{"formula": "FeSn2", "sg": "I4/mcm", "xc": "r2SCAN meta-GGA", "net moment [μB per atom]": 0.0}
{"formula": "MnPtNi₄", "sg": "Cmmm", "case": "+0.75% uniaxial deformation along [100]", "xc": "HSE06 hybrid DFT", "net moment [μB per atom]": 1.3}